First-principles data

crystal & space group & theory & result \\
\hline
Ni3TiSn2(PO4)6 & R3 & r2SCAN+U & energy above hull 98 meV/atom; density 3.94 g/cm³; formation energy with spin-orbit coupling -2.204 eV/atom \\
strontium manganese oxide SrMnO₃ & C2/c & r2SCAN+U & energy above hull 45 meV/atom; density 5.07 g/cm³ \\